{"formula": "Ag2ZrTeO6", "sg": "Fm-3m", "xc": "r2SCAN", "mean atoms-in-molecules (AIM) basin volume for Ag [Å^3]": 17.6, "mean atoms-in-molecules (AIM) basin volume for Zr [Å^3]": 9.7, "mean atoms-in-molecules (AIM) basin volume for Te [Å^3]": 7.9, "mean atoms-in-molecules (AIM) basin volume for O [Å^3]": 12.2}
{"formula": "BaB2Te2S6", "sg": "P-1", "xc": "r2SCAN+rVV10", "mean atoms-in-molecules (AIM) basin volume for Ba [Å^3]": 27.4, "mean atoms-in-molecules (AIM) basin volume for B [Å^3]": 4.8, "mean atoms-in-molecules (AIM) basin volume for Te [Å^3]": 33.4, "mean atoms-in-molecules (AIM) basin volume for S [Å^3]": 31.6}
{"formula": "Au2Rb6H3Br", "sg": "C2/m", "xc": "r2SCAN+rVV10", "mean atoms-in-molecules (AIM) basin volume for Rb [Å^3]": 30.4, "mean atoms-in-molecules (AIM) basin volume for Au [Å^3]": 40.7, "mean atoms-in-molecules (AIM) basin volume for H [Å^3]": 22.3, "mean atoms-in-molecules (AIM) basin volume for Br [Å^3]": 46.8}
{"formula": "CrRh4Zn3 intermetallic", "sg": "P4/mmm", "xc": "r2SCAN", "mean atoms-in-molecules (AIM) basin volume for Cr [Å^3]": 9.7, "mean atoms-in-molecules (AIM) basin volume for Rh [Å^3]": 16.4, "mean atoms-in-molecules (AIM) basin volume for Zn [Å^3]": 10.5}
{"formula": "Lu4PuN5 (lutetium plutonium nitride)", "sg": "I4/mmm", "xc": "r2SCAN", "mean atoms-in-molecules (AIM) basin volume for Lu [Å^3]": 12.3, "mean atoms-in-molecules (AIM) basin volume for Pu [Å^3]": 17.0, "mean atoms-in-molecules (AIM) basin volume for N [Å^3]": 14.2}
{"formula": "NaPdH3 (sodium palladium hydride)", "sg": "Pm-3m", "xc": "r2SCAN", "mean atoms-in-molecules (AIM) basin volume for Na [Å^3]": 8.2, "mean atoms-in-molecules (AIM) basin volume for Pd [Å^3]": 19.0, "mean atoms-in-molecules (AIM) basin volume for H [Å^3]": 6.2}
{"formula": "Ac6PuO12 (actinium plutonium oxide)", "sg": "R-3", "xc": "r2SCAN+U", "mean atoms-in-molecules (AIM) basin volume for Ac [Å^3]": 22.6, "mean atoms-in-molecules (AIM) basin volume for Pu [Å^3]": 14.6, "mean atoms-in-molecules (AIM) basin volume for O [Å^3]": 16.4}
{"formula": "MnZrSe3 (manganese zirconium selenide)", "sg": "C2/m", "xc": "r2SCAN", "mean atoms-in-molecules (AIM) basin volume for Mn [Å^3]": 12.4, "mean atoms-in-molecules (AIM) basin volume for Zr [Å^3]": 13.5, "mean atoms-in-molecules (AIM) basin volume for Se [Å^3]": 32.1}